Computed values

Formula, Symmetry, Method, Result
orthorhombic CoSe2, Pnnm, BEEF-vdW, unit-cell volume 105.9 Å³; number of atoms in the cell 6
HgZn2O3, "Fdd2, No. 43", GGA-PBEsol, unit-cell volume (96 atoms) 1282 Å³; volume per atom 13.36 Å³
tin tetraiodide, "P2/c, No. 13", PBEsol+D3(BJ), unit-cell volume (10 atoms) 359.6 Å³
Hg2SbAs, "Pca21, No. 29", r²SCAN+rVV10, unit-cell volume (16 atoms) 428.6 Å³
rock-salt lead(II) telluride, "Fm-3m, No. 225", GGA-PBE, unit-cell volume 282.6 Å³; number of atoms in the cell 8
Chevrel-phase Mo3Se4, -, r²SCAN, unit-cell volume (hexagonal axes) 930.3 Å³; number of formula units Z 6
Hf4Hg3PbN2, "P-3m1, No. 164", r²SCAN, unit-cell volume (20 atoms) 361.4 Å³
MgSc2In, "P4/mmm, No. 123", PET-OMat-S (machine-learned potential), unit-cell volume (4 atoms) 90.23 Å³; volume per atom 22.56 Å³
Rh3P2, P-4m2, PET-OMat-S (machine-learned potential), unit-cell volume (Z = 1) 70.46 Å³
Ba2CoVO6, "Fm-3m, No. 225", PET-OMat-S (machine-learned potential), unit-cell volume (Z = 4) 517.0 Å³
Ni2Cu3Ag3Al2, "Pm, No. 6", MACE-MPA-0 (machine-learned potential), unit-cell volume (10 atoms) 142.6 Å³
Rh2Pd3Pt2, "C2/m, No. 12", r²SCAN, unit-cell volume 207.6 Å³; number of formula units Z 2; volume per atom 14.83 Å³